DFT results

When Ca₃RuGa₃ in #12 is calculated with DFT-r2SCAN, the 450 nm reflectance is 47 %, the 550 nm reflectance is 52 %, the 633 nm reflectance is 51 % and the 650 nm reflectance is 51 %.